Calculated properties

MgZnO₂ (#123)
functional: PW91
unit-cell volume: 39.38 Å³
number of atoms in the cell: 4

Nb₂Cr₂CN (#99)
functional: r2SCAN meta-GGA
unit-cell volume (6 atoms): 67.86 Å³

Cu₂InGaO₄ (#10)
functional: DFT (PBEsol)
unit-cell volume (8 atoms): 98.24 Å³

fluorite UO₂
functional: r²SCANh
unit-cell volume (12 atoms): 163.6 Å³